compound; space group; theory; remark; bulk-to-shear modulus ratio; longitudinal sound velocity [km/s]; transverse speed of sound [km/s]; average sound velocity [km/s]; T_Debye [K]; minimum phonon thermal conductivity [W/m-K]
MnNb3; Immm; DFT-r2SCAN; metallic, and in good metals electrons carry most of the heat; 2.69; 4.79; 2.39; 2.68; 311; 0.81